MgCo2B2 (I4/mmm); r2SCAN; cell volume V (Z = 2): 96.27 Å³; volume per atom: 9.627 Å³
TaVCo (P4/nbm); r2SCAN; cell volume V: 334.4 Å³; number of atoms in the cell: 24
La3Y3Bi3TeSe2 (Cm); HSE06; cell volume V: 735.2 Å³; number of formula units Z: 2; volume per atom: 30.63 Å³
Sr3Ga2TiO8 (Pc); r2SCAN; cell volume V: 359.5 Å³; number of formula units Z: 2
2H-CuInO2 (P63/mmc); rev-vdW-DF2; cell volume V: 114.2 Å³; number of formula units Z: 2
Ca3Si8P14 (P21/c); r2SCAN; cell volume V: 1032 Å³; number of atoms in the cell: 50
Mg4Ti4C3O5 (R-3m); r2SCAN; cell volume V (hexagonal axes): 469.0 Å³; number of atoms in the cell: 48
Y2Ir3Ge5 (Cmc21); r2SCAN; cell volume V (Z = 4): 706.4 Å³
NbW3S2Se6 (P3m1); GFN1-xTB (tight binding); cell volume V (Z = 1): 217.0 Å³; volume per atom: 18.08 Å³
pyrite-type germanium oxide; PBEsol; cell volume V (12 atoms): 104.5 Å³; volume per atom: 8.711 Å³
aluminium; MACE-MPA-0 (machine-learned potential); cell volume V (4 atoms): 65.88 Å³; volume per atom: 16.47 Å³
TlInCuCl2Br2 (Cmcm); PBEsol; cell volume V (Z = 4): 706.3 Å³; volume per atom: 25.22 Å³
Ca2IrO4 (Pbca); r2SCAN; cell volume V (Z = 4): 352.8 Å³
La3HfSb5 (P63/mcm); r²SCAN+rVV10; cell volume V: 509.4 Å³; number of formula units Z: 2; volume per atom: 28.30 Å³
HfTa3C2 (P3m1); r2SCAN; cell volume V (Z = 1): 85.92 Å³; volume per atom: 14.32 Å³
MnGe3S2Se2 (Imm2); PBE; cell volume V (Z = 2): 332.5 Å³; volume per atom: 20.78 Å³